Calculated properties

compound; space group; method; result; measured
zirconium disulphide; P6₃mc, No. 186; r²SCAN+rVV10 shifted to the HSE06 gap; "refractive index perpendicular to the c axis at 589 nm 3.42; refractive index along the c axis at 589 nm 2.78"; ZrS2 (P-3m1): refractive index 3.14 (in the basal plane), refractive index 1.74 (along c)
Mg2Sn3O8; P63mc; r²SCAN shifted to the HSE06 gap; "refractive index perpendicular to the c axis at 589 nm 1.89; refractive index along the c axis at 589 nm 1.81"; -
Ba₂LaBiO₆; P2₁/c, No. 14; r²SCAN shifted to the HSE06 gap; "refractive index at 589 nm nearly normal to the ab plane 2.08; refractive index at 589 nm for light polarized along b 2.08; RI at 589 nm (vibration direction 9° from a) 2.10"; -
NaIn₂VF₆; R3̄m, No. 166; r²SCAN+U shifted to the HSE06 gap; "refractive index perpendicular to the c axis at 589 nm 1.82; refractive index along the c axis at 589 nm 1.81"; -
Sn₃PS₄Cl₃; R3, No. 146; r²SCAN+rVV10 shifted to the HSE06 gap; "refractive index perpendicular to the c axis at 589 nm 2.34; refractive index along the c axis at 589 nm 2.64"; -
PbUZrO₆; P3̄1c, No. 163; r²SCAN shifted to the HSE06 gap; "refractive index perpendicular to the c axis at 589 nm 2.25; refractive index along the c axis at 589 nm 2.10"; -
Tl₂NiNp₃O₁₂; C2/m, No. 12; r²SCAN shifted to the HSE06 gap; "RI at 589 nm (vibration direction 18° from a) 2.26; principal index of refraction at λ = 589 nm with vibration direction 13° from c 2.28; refractive index at 589 nm for light polarized along b 2.31"; -
K₂CdGeBr₆; R3, No. 146; r²SCAN+rVV10 shifted to the HSE06 gap; "refractive index perpendicular to the c axis at 589 nm 2.21; refractive index along the c axis at 589 nm 2.19"; -